Calculated properties

isotropic Eliashberg theory in r²SCAN predicts that La₃Pd₄ in R3̄ (spin-orbit: if heavy) has an isotropic Eliashberg Tc (r2SCAN, SOC-corrected where applicable) of 0.6 K.

isotropic Eliashberg theory in r²SCAN predicts that Y3ZnS2 in Immm has an isotropic Eliashberg Tc (r2SCAN, SOC-corrected where applicable) of 0.0 K.